Computed values

| crystal | symmetry | system | method | remark | result |
|---|---|---|---|---|---|
| BaZnGe | P63/mmc | - | r2SCAN | - | ρλ product 71.4 10⁻¹⁶ Ω m²; best-axis resistivity scaling figure of merit ρ0 × λ 55.6 10⁻¹⁶ Ω m²; product of bulk resistivity and mean free path along the least favourable axis 164.6 10⁻¹⁶ Ω m²; transport spin polarization (negative if minority spins dominate) 0.00 % |
| Pd8Sn3Pb | Pm | -2% uniaxial strain along [100] | PET-OMat-S (machine-learned potential) | - | strain-induced change in total energy 1.343 meV atom⁻¹; uniaxial stress σ (positive in tension) -1.305 GPa |
| wurtzite-stannite Cu2ZnGeS4 | Pmn21 | at 600 K | r2SCAN | - | grain-interior phonon thermal conductivity parallel to a at 100 nm grain size 2.3 W/m-K; lattice thermal conductivity along the b axis within a single 100 nm grain 1.9 W/m-K; lattice thermal conductivity κL of an individual 100 nm crystallite along the c axis 2.3 W/m-K |
| LuTe3 | Cmcm | - | r²SCAN with spin–orbit coupling | The undoped crystal's own electrons and holes change the coefficient by 10 μV/K or more up to 10²⁰ per cm³ at 300 K, up to 10²¹ at 600 K and up to 10²¹ at 900 K, and the second set's often at heavier doping and lower temperature too. Those values, of which some even have their sign reversed, hang on the overlap, and on giving electrons and holes the same relaxation time. r2SCAN can close a real gap | Sa (undoped, 300 K) -4 μV K⁻¹; Sa (undoped, 600 K) -7 μV K⁻¹; Sa (undoped, 900 K) -10 μV K⁻¹ |
| VCo2Zn | P4/mmm | - | r2SCAN | - | ωp 3.30 eV; rms Fermi velocity ⟨v_F²⟩^(1/2) 2.83 ×10⁵ m/s; ρ·λ 14.6 ×10⁻¹⁶ Ω m²; ħω_p,min 3.18 eV; maximum plasma frequency 3.55 eV; ρλ product along the best axis 12.8 ×10⁻¹⁶ Ω m² |
| Nb14RhPt | Cmmm | - | r2SCAN | - | intensity reflection coefficient at 450 nm 56 %; intensity reflection coefficient at 550 nm 65 %; intensity reflection coefficient at 633 nm 67 %; intensity reflection coefficient at 650 nm 68 % |
| CaCuAl3 | I4mm | - | r2SCAN | - | shortest Cu–Al distance 2.43 Å; shortest Ca–Al distance 3.15 Å |
| TiICl2 | Amm2 | - | HSE06 | - | calculated band gap 2.37 eV |